DFT results

Compound  Symmetry  Method  Unit cell volume [Å³]  Number of formula units Z
PtCu2  P-3m1  EAM (force field)  37.33  1